Crystal, Symmetry, System, Functional, Remark, Result
CaO6Ta2, C2/m, at 600 K, DFT (r2SCAN), -, upper cut-off frequency enclosing 50% of the integrated spectral thermal conductivity κ(ω) for 100 nm grains 80 cm⁻¹; upper cut-off frequency enclosing 90% of the integrated spectral thermal conductivity κ(ω) for 100 nm grains 432 cm⁻¹
GaIn4IrLa, P4/mmm, -, DFT (r2SCAN), -, La 5d contribution to N(E_F) in states per eV per La atom 0.36; La 4f contribution to N(E_F) in states per eV per La atom 0.14; Ir 5d contribution to N(E_F) in states per eV per Ir atom 0.33; In 5s contribution to N(E_F) in states per eV per In atom 0.059; In 5p contribution to N(E_F) in states per eV per In atom 0.21; Ga 4s contribution to N(E_F) in states per eV per Ga atom 0.046
F6NO2P, C2/m, -, optB88-vdW, -, wavenumber of the lowest-lying optical phonon at the Brillouin zone centre (negative if imaginary) 51.63 cm⁻¹
C3Ca3Se, Cmmm, -, DFT (r2SCAN), -, electron effective mass m* 0.45 m_0
FePdS2, P-6m2, "-3% uniaxial strain along [0001], other dimensions held", OFR2, -, density of electronic states g(E) within roughly 0.2 eV on either side of the Fermi level 0.780 states/eV per atom; avg. Fermi velocity v_F 2.724 10⁵ m/s; spin polarization near E_F -19.65 %; maximum spin magnetic moment on a single atom 0.744 Bohr magnetons
AsSbZr, P4/mmm, -, r²SCAN+rVV10, -, cell volume per atom 24 Å3/atom
"film of GaN(111)A [F-43m] on BP(111)B [F-43m], coincidence cell 3", -, -, r²SCAN+rVV10, not checked against measurements, ΔE_v (GaN relative to BP) -1.51 eV; ΔE_c (GaN relative to BP) -0.74 eV
La5Cd2Sn, I4/mcm, -3.6% biaxial strain in the (001) plane, hybrid DFT (HSE06), -, cell volume per atom 33 Å3/atom
ZrO2(100) [Pca2_1] covered by Mo3Ge(100) [Pm-3n], -, -, r²SCAN+rVV10, -, shortest nearest-neighbour distance across the interface 2.04 angstrom; interface dipole potential step ΔV -0.600 eV
AlCNSi, P3m1, -, hybrid DFT (HSE06), -, HSE06 BTE lattice thermal conductivity κ_L in the best-conducting direction at 300 K 350.22 W/m-K
Ba2BiInSe5, Cmc21, "Se vacancy, site 4a at 0 0.5 0.91, in the growth that favours it most", r²SCAN+rVV10 with HSE06 band edges, further charges may be stable, defect formation energy E^f for a mid-gap Fermi level 1.31 eV
Ge2Ni3Si2Zr, Pm, +3.6% shear strain between [010] and [100], DFT (r2SCAN), -, density of electronic states g(E) within roughly 0.2 eV on either side of the Fermi level 0.367 states/eV per atom; strain energy 3.467 meV per atom; shear stress σ_s 2.150 GPa
CaN2Sn2, R-3m, tin-119 Mössbauer spectra, r²SCAN+rVV10, -, isomeric shift of Sn referred to CaSnO3 or SnO2 2.73 mm/s; tin quadrupole splitting Δ 1.65 mm/s; principal component of the electric field gradient at the tin site -19.9 ×10²¹ V/m²; quadrupole asymmetry parameter for tin 0.00
W, Pm-3n, "Cd substituting for W (14-fold site), 1 in 32", DFT (PBEsol), -, density of electronic states g(E) within roughly 0.4 eV on either side of the Fermi level 0.475 states/eV per atom
Sr4SbSe2, Cmcm, -, r²SCAN+rVV10, -, "Sb 5s orbital occupancy per atom 1.8; antimony 5s band centre (filled states only, Fermi level at zero) -9.12 eV; Sb 5p orbital occupancy per atom 4.9; antimony 5p band centre (filled states only, Fermi level at zero) -2.24 eV; Se 4p orbital occupancy per atom 5.4; selenium 4p band centre (filled states only, Fermi level at zero) -4.06 eV"
BaCsF6Zn, Imma, -, DFT (r2SCAN), -, electron DOS effective mass 11 m_0; N_c at 300 K 9.2e+20 cm⁻³; m_h* 6.0 m_0; density of states effective mass of holes 15 m_0; effective density of states in the valence band at 300 K 1.5e+21 cm⁻³; valence-band separation E_v1 − E_v2 within the VBM spin channel 0.01 eV
Sc2PTe2, R-3m, -, r²SCAN+rVV10, -, "tellurium 5p band centre (filled states only, Fermi level at zero) -1.85 eV"
IrPdScSn, F-43m, tin-119 Mössbauer spectra, DFT (r2SCAN), -, isomeric shift of Sn referred to CaSnO3 or SnO2 1.30 mm/s; tin quadrupole splitting Δ 0.00 mm/s
CaO8PtV2, P-3m1, -, DFT (r2SCAN), -, cell volume per atom 14 Å3/atom
B2 CaCd, Pm-3m, -, hybrid DFT (HSE06), -, calculated VBM–CBM gap 0.0 eV
GeNbRh, F-43m, conduction-band electrons, r²SCAN+SOC, "The undoped crystal's own electrons and holes change the coefficient by 10 μV/K or more up to 10¹⁸ per cm³ at 900 K, and the second set's often at heavier doping and lower temperature too. Those values hang on the gap, and on giving electrons and holes the same relaxation time. HSE06 gives these bands a gap of 1.33 eV", peak τ-scaled power factor σS²/τ at 300 K 7.5 ×10¹⁰ W/(m K² s); peak τ-scaled power factor σS²/τ at 600 K 20 ×10¹⁰ W/(m K² s); peak τ-scaled power factor σS²/τ at 900 K 37 ×10¹⁰ W/(m K² s)
LuPd2Si, Pnma, -, DFT (r2SCAN), -, density of states at the Fermi energy 0.30 per eV per atom
melt-quenched amorphous Sb36Ge17Te47, -, -, r²SCAN with HSE06's shift, "a learned potential made the glass; this method failed a lab check: Tauc gap, between like materials", calculated Tauc band gap 0.433 eV
BaCuNa2O8V2, C2/c, at 300 K, DFT (r2SCAN), -, third- to second-order force ratio F_3/F_2 in percent at classical thermal displacements 16; four-phonon percentage of the total scattering rate of heat-carrying phonons 13; percentage contribution of tunneling to thermal conductivity 28